When AgPd3Se6 (P21/m) is calculated with r2SCAN, the states at the Fermi level is 0.25 per eV per atom.